Computed values

formula, symmetry, functional, result
Cs2Sb, Pnma, vdW-DF3-opt2, unit cell volume 1119 Å³; number of atoms in the cell 24
MoWP2Br2, P-6m2, rev-vdW-DF2, conventional cell volume 111.7 Å³; number of formula units Z 1; volume per atom 18.62 Å³
Nb4Li3NaO12, Im-3m, DFT-PBEsol, cell volume 485.0 Å³; number of formula units Z 2
Ge2SiN4, R3m, PET-OMAD-S (machine-learned potential), unit-cell volume (hexagonal axes) 393.9 Å³; number of formula units Z 6; volume per atom 9.377 Å³
HfPbO4, P2/c, r2SCAN+rVV10, unit cell volume (12 atoms) 154.4 Å³; volume per atom 12.87 Å³
ordered Sn0.5Ge0.25Si0.25O2, Pm, DFT (r2SCAN), cell volume 123.1 Å³; number of atoms in the cell 12; volume per atom 10.26 Å³
Zn3Se2Te, P3m1, r2SCAN+SOC, unit cell volume (Z = 1) 147.9 Å³
SnCu2RbCl8, P-1, r2SCAN+rVV10, unit cell volume (12 atoms) 315.0 Å³
FeCoNi2, P4mm, MEAM (force field), unit-cell volume 44.92 Å³; number of formula units Z 1
AlGa2BP4, P-42m, PET-OMat-S (machine-learned potential), conventional cell volume (Z = 1) 146.2 Å³; volume per atom 18.27 Å³
HgRuV2, P4/nmm, DFT (r2SCAN), volume of the unit cell (8 atoms) 125.2 Å³
Zn3P2S8, P-4n2, BEEF-vdW, volume of the unit cell (26 atoms) 582.7 Å³; volume per atom 22.41 Å³
AuPd3Lu, P-1, PET-OMAD-S (machine-learned potential), cell volume 166.5 Å³; number of formula units Z 2
ordered Cd0.375Zn0.625Se0.5Te0.5, R3m, DFT (r2SCAN), "unit cell volume (hexagonal axes, 48 atoms) 1341 Å³; volume per atom 27.93 Å³"
CrB4, Immm, MS-PBEl, conventional cell volume 74.19 Å³; number of atoms in the cell 10
TiGaBiS5, P2_1/m, r2SCAN+rVV10, unit-cell volume (32 atoms) 712.0 Å³; volume per atom 22.25 Å³
Ba3Mn2O8, R-3m, r2SCAN+rVV10, unit cell volume (hexagonal axes) 596.4 Å³; number of atoms in the cell 39; volume per atom 15.29 Å³
AuYTe2, R-3m, PET-OMAD-S (machine-learned potential), cell volume (hexagonal axes) 429.1 Å³; number of formula units Z 3
BiBa4Te2Br, I4/mmm, r2SCAN+D4+SOC, cell volume 690.4 Å³; number of formula units Z 2
NaSbTe2, P4/mmm, DFT-PBE, volume of the conventional unit cell 125.4 Å³; number of formula units Z 1; volume per atom 31.36 Å³
RhPt2Si, Fmmm, DFT (r2SCAN), cell volume V (Z = 8) 454.4 Å³
In6C3N2, R-3m, hybrid DFT (HSE06), "cell volume V (hexagonal axes, Z = 3) 543.3 Å³; volume per atom 16.46 Å³"
TaInTlKSe4, I222, DFT (LDA), cell volume (16 atoms) 458.0 Å³; volume per atom 28.62 Å³
ordered Mg0.875Zn0.125Se0.125Te0.875, Pmm2, optPBE-vdW, volume of the conventional unit cell (16 atoms) 526.6 Å³; volume per atom 32.91 Å³